First-principles data

Calculations on Hf3VO8 [P-4m2] with CHGNet 0.3.0 (machine-learned potential) yield a cell volume of 132.3 Å³, a number of formula units Z of 1 and a volume per atom of 11.03 Å³.
Calculations on rock-salt yttrium monotelluride with r2SCAN+rVV10 yield a cell volume (Z = 4) of 232.0 Å³.
Calculations on β-molybdenum diboride with HSE12s yield a cell volume (hexagonal axes, 18 atoms) of 160.8 Å³.
Calculations on SrPbSnF6 [P-1] with r2SCAN+rVV10 yield a cell volume (Z = 2) of 306.7 Å³ and a volume per atom of 17.04 Å³.
With PBEsol, we obtain for B7N6Sb [I-4m2] a cell volume (Z = 2) of 209.6 Å³ and a volume per atom of 7.485 Å³.
Calculations on TiVGe2Si2 [F222] with r2SCAN yield a cell volume (Z = 4) of 339.3 Å³ and a volume per atom of 14.14 Å³.
Calculations on HfTiMnRh [P4mm] with LDA yield a cell volume of 57.15 Å³, a number of formula units Z of 1 and a volume per atom of 14.29 Å³.
Calculations on B20 cobalt monosilicide with r2SCAN yield a cell volume (Z = 4) of 84.24 Å³.
With r2SCAN, we obtain for RuIr2Zn [P4/mmm] a cell volume of 55.28 Å³ and a number of atoms in the cell of 4.
With rev-vdW-DF2, we obtain for W3Se2Te4 [P-6m2] a cell volume (9 atoms) of 221.1 Å³.
With PBE, we obtain for Na3BiO3 [P-1] a cell volume (14 atoms) of 248.2 Å³.
Calculations on cubic strontium fluoride with WC yield a cell volume (12 atoms) of 193.7 Å³.